Simulation summary

formula	space group	functional	result
Zr3PN6	Cmc21	DFT (r2SCAN)	elastic constant (C44) 106 GPa; elastic constant (C55) 105 GPa; elastic constant (C66) 51.7 GPa
CaMn2(P2O7)2	P1	r2SCAN+U	elastic constant (C24) 6.7 GPa; elastic constant (C25) -2.5 GPa; elastic constant (C26) 14.9 GPa; elastic constant (C34) 3.7 GPa; elastic constant (C35) 8.1 GPa; elastic constant (C36) -1.8 GPa